formula	space group	method	cell volume (8 atoms) [Å³]	volume per atom [Å³]
Co2Ni2GeSi3	Pm	optB86b-vdW	97.68	12.21